formula & symmetry & functional & remark & total magnetic moment [μB/formula unit] \\
\hline
VIrAl2 & Fm-3m, cubic & DFT (LDA) & - & 2.53 \\
La2CoSi & P6_3/mmc, hexagonal & DFT (r2SCAN) & - & 0.79 \\
PtNO2F6 & Cmmm, orthorhombic & HSE06+D3(BJ) & doubtful: it relaxed to a cell whose proportions differ from the given one's by over 8% & 1.0 \\
Ca3Ag4Si3 & Cm, monoclinic & DFT (r2SCAN) & - & 0.00 \\